Calculated properties

Task: estimate the r²SCAN result for PdCuAg in I4mm (remark: metallic, and in good metals electrons carry most of the heat).
Answer: K/G 3.63, longitudinal elastic wave velocity (vl) 4.31 km/s, transverse speed of sound 1.93 km/s, average acoustic velocity 2.18 km/s, Debye temperature θD 266 K and theoretical minimum κL 0.76 W/mK

Task: estimate the r²SCAN result for Mo2SiP in Imm2.
Answer: interband imaginary permittivity ε″ at 0.5 eV 56, interband imaginary permittivity ε″ at 0.75 eV 14, interband imaginary permittivity ε″ at 1 eV 7.9, interband imaginary permittivity ε″ at 1.25 eV 12, interband imaginary permittivity ε″ at 1.5 eV 16 and interband imaginary permittivity ε″ at 2 eV 17

Task: estimate the r²SCAN result for Li2LaS3 in P-3m1.
Answer: lowest zone-center optical phonon frequency (negative if imaginary) -26.35 cm-1

Q: What does r²SCAN+rVV10 give for OsC3O3I2 in C2/m?
A: The bulk modulus K is 11 GPa.

Task: estimate the r²SCAN result for Ca2TiNbO6 in P2_1/c.
Answer: E_hull (compound itself excluded from the hull) 13 meV atom⁻¹ and crystal binding energy relative to isolated atoms 6.50 eV/atom

Task: estimate the r²SCANh result for NaInTe2 in I4/mcm (structure relaxed with r2SCAN+rVV10).
Answer: calculated band gap 1.45 eV

Task: estimate the PBEsol result for Na2PbGeCl6 in R3.
Answer: hole eff. mass (directional harmonic avg.) 0.670 m₀, GH 6.13 GPa, Hill-averaged Young's modulus 16.54 GPa, stiffness matrix element C11 24.74 GPa and stiffness matrix element C12 15.54 GPa

Task: estimate the r²SCAN+U result for CoTiF6 in R-3.
Answer: antiferromagnetic-to-paramagnetic transition temperature 3.7 K, mean-field ordering temperature 4.8 K, Curie-Weiss temperature θCW -5.9 K, width of the magnon spectrum 0.93 meV and maximum magnon velocity v_max 0.60 km/s

Q: What does r²SCAN give for La4Pd12Pt in Im-3m?
A: The heat of formation is -0.80 eV/atom.

Task: estimate the r²SCAN result for CaPdAu3 in Cmcm.
Answer: 450 nm reflectance 51 %, 550 nm reflectance 54 %, 633 nm reflectance 58 % and 650 nm reflectance 59 %

Task: estimate the r²SCAN+rVV10 result for CeAg3Cl8 in R-3m.
Answer: Vzz(Ag) -2.00 ×10²¹ V/m² and asymmetry parameter of the electric field gradient at Ag 0.79

Task: estimate the r²SCAN+rVV10 result for InRhCl6 in C2.
Answer: E_exfol 12.5 meV Å⁻², exfoliation energy E_exf 52 meV atom⁻¹, ionisation energy I of the free-standing layer 7.36 eV and electron affinity EEA of the free-standing monolayer 4.90 eV